Computed values

- TiOsPb (space group Cmcm): PBEsol+DMFT electronic heat capacity coefficient 4.980 mJ/(mol K²)
- Ti3Sn (space group Pm-3m): PBEsol+DMFT electronic heat capacity coefficient 18.304 mJ/(mol K²)
- Ti2TaAl9 (space group Fmmm): PBEsol+DMFT electronic heat capacity coefficient 10.72 mJ/(mol K²)
- La2Ir3RhGe4 (space group P-4m2): PBEsol+DMFT electronic heat capacity coefficient 15.78 mJ/(mol K²)
- Nb2Ge (space group P4/nmm): PBEsol+DMFT electronic heat capacity coefficient 4.458 mJ/(mol K²)
- MoPt2-type VNi2, -0.8% biaxial strain in the (010) plane: PBEsol+DMFT electronic heat capacity coefficient 8.310 mJ/(mol K²)
- Ta2Ti3N5 (space group P-6m2), on the lattice of Ta2W3N5: PBEsol+DMFT electronic heat capacity coefficient 27.69 mJ/(mol K²)
- Nb3Fe2Cu (space group P4/mmm), on the lattice of Hf3Fe2Cu: PBEsol+DMFT electronic heat capacity coefficient 45.036 mJ/(mol K²)
- Zr3Fe (space group P4/mmm), (110) facet, 9.0 Å film: PBEsol+DMFT electronic heat capacity coefficient 13.900 mJ/(mol K²)
- Co5Pt4, slab cut parallel to the (110) plane, about 11 Å thick ({100} on the underlying cubic axes): PBEsol+DMFT electronic heat capacity coefficient 202.50 mJ/(mol K²)
- BaMoSe3 (space group P63/mmc), at 1 GPa: PBEsol+DMFT electronic heat capacity coefficient 55.10 mJ/(mol K²)
- FeAlSe3 (space group Cmc2_1): PBEsol+DMFT electronic heat capacity coefficient 14.035 mJ/(mol K²)
- CrCo (space group Pnma), at 20 GPa: PBEsol+DMFT electronic heat capacity coefficient 5.826 mJ/(mol K²)
- CoPt (space group Pmma): PBEsol+DMFT (remark: not the ground state) electronic heat capacity coefficient 48.56 mJ/(mol K²)
- WNb2S4Se2 (space group P3m1): PBEsol+DMFT electronic heat capacity coefficient 16.344 mJ/(mol K²)
- VAu (space group P2_1/m): PBEsol+DMFT electronic heat capacity coefficient 5.626 mJ/(mol K²)